According to r²SCAN, InMg<sub>5</sub>Rh<sub>4</sub> [P4/mmm, #123] has a R at λ = 450 nm of 58 %, a R at λ = 550 nm of 60 %, a R at λ = 633 nm of 65 % and a R at λ = 650 nm of 66 %.
According to r²SCAN+rVV10 shifted to the HSE06 gap, Cl<sub>6</sub>InSrY [P-31c, #163] has a RI at 589 nm (polarization ⊥ c) of 1.82 and a refractive index n in the crystallographic c direction at λ = 589 nm of 1.80.
At the HSE06 with spin–orbit coupling level, free carriers (electrons) in As<sub>4</sub>CdIn<sub>4</sub>S [R3m, #160] shows a thermopower at 900 K for a doping level of 1e+18 cm⁻³ of -218 μV/K and a thermopower at 900 K for a doping level of 1e+19 cm⁻³ of -116 μV/K.
At the r²SCAN+rVV10 level, As<sub>2</sub>GeLa<sub>4</sub> [I-42d, #122] shows an electron occupation of the 5d subshell per lanthanum atom of 2.1, an electron occupation of the 4f subshell per lanthanum atom of 0.2, an occupied La 4f band centre relative to E<sub>F</sub> of -1.76 eV, an electron occupation of the 4s subshell per germanium atom of 1.3, an occupied Ge 4s band centre relative to E<sub>F</sub> of -7.88 eV and an electron occupation of the 4p subshell per germanium atom of 2.9.